| formula | space group | case | method | result |
|---|---|---|---|---|
| BeCd2ZnSe4 | #160 | - | r²SCAN | frequency of the lowest Γ-point optical mode (negative values denote imaginary frequencies) 27.11 cm-1; average κ_L at 300 K 3.077 W/(m K); κ_lat ⊥ c at 300 K 3.637 W/(m K); average κ_L at 300 K (isotopically pure) 3.147 W/(m K) |
| Cs4RuO4 | #12 | - | PBEsol | maximum site-projected spin moment 1.243 μ_B |
| trigonal La2O3(0001) grown on PbSe(111) | - | - | r2SCAN+rVV10 | ideal work of separation 0.25 J/m2; minimum atom–atom distance between film and substrate 2.81 Å; interfacial dipole energy -0.25 eV |
| Co6ZnP4 | #187 | - | r²SCAN | C11 360 GPa; C12 151 GPa; C13 158 GPa; C33 319 GPa; C44 63.4 GPa |
| Cu(111) grown on Al5C3N(0001) | - | - | r2SCAN+rVV10 | minimum atom–atom distance between film and substrate 2.32 Å; interfacial dipole energy 1.65 eV |
| Bi4MgSe7 | #164 | - | r2SCAN+rVV10 | density ρ 7.06 g/cm3; atomisation energy per atom 3.16 eV per atom |
| SrCa3Sn4O12 | Pm | (010) surface | r²SCAN | valence band maximum below the vacuum level 4.76 eV |
| SrSeF | #71 | - | r²SCAN | interband part of Im ε(ω) at a photon energy of 0.5 eV 0.00; interband part of Im ε(ω) at a photon energy of 0.75 eV 0.00; interband part of Im ε(ω) at a photon energy of 1 eV 0.00; interband part of Im ε(ω) at a photon energy of 1.25 eV 0.00; interband part of Im ε(ω) at a photon energy of 1.5 eV 0.00; interband part of Im ε(ω) at a photon energy of 2 eV 1.5 |
| La2RuAu | #38 | - | r²SCAN | shear modulus G 21.4 GPa; tensile modulus 57.9 GPa; ν 0.35; density ρ 9.30 g/cm3; bulk modulus (K) 65.4 GPa; universal anisotropy index A^U 0.47 |
| MgO(100) grown on KHgF3(100) | - | - | r2SCAN+rVV10 | ideal work of separation 0.91 J/m2; minimum atom–atom distance between film and substrate 2.12 Å; interfacial dipole energy 0.45 eV |
| Rb3Sc2NpS6 | #12 | - | r2SCAN+rVV10 | density of states effective mass for electrons 1.2 m0; CB effective density of states at 300 K 3.3e+19 cm⁻³; energy separation to the next conduction band of the same spin 0.04 eV; effective mass of a hole (m*_h) 14 m0; m_dh* 10 m0; effective valence band density of states (300 K) 7.9e+20 cm⁻³ |
| Sr4PbS5 | I4/mmm | - | PBEsol | calculated E_gap 1.32 eV |